Formula  Space group  Method  Result
Al$_2$O$_3$  C2/m, no. 12  r2SCAN  unit cell volume 271.5 Å³; number of formula units Z 6; volume per atom 9.049 Å³
SnMgSeO$_6$  P312, no. 149  SevenNet-l3i5 (machine-learned potential)  unit cell volume (Z = 1) 104.5 Å³
NiIrMnNb  Pmm2, no. 25  MACE-MPA-0 (machine-learned potential)  unit cell volume (Z = 1) 57.20 Å³; volume per atom 14.30 Å³
rock-salt ZrN  -  optB86b-vdW  unit cell volume 95.95 Å³; number of atoms in the cell 8; volume per atom 11.99 Å³
Ta2N  P-31m  r2SCAN  unit cell volume (9 atoms) 119.4 Å³
In$_2$Mg$_7$Ba$_3$  P2/m, no. 10  r2SCAN  unit cell volume (12 atoms) 396.4 Å³; volume per atom 33.03 Å³
LiNaN$_2$O$_6$  R-3, no. 148  MACE-MPA-0+D3(BJ) (machine-learned potential)  unit cell volume (hexagonal axes) 336.0 Å³; number of formula units Z 3
C$_{15}$H$_{16}$N$_2$O$_6$  P2$_1$, no. 4  r2SCAN+rVV10  unit cell volume 703.6 Å³; number of atoms in the cell 78